Formula & Space group & Functional & Result \\
\hline
PdMn$_2$O$_6$ & Pnnm & r2SCAN+U & cell volume V 173.5 Å³; number of formula units Z 2; volume per atom 9.640 Å³ \\
BiTlMg & P$\bar{6}$2m & r2SCAN+rVV10 & unit cell volume (9 atoms) 263.2 Å³ \\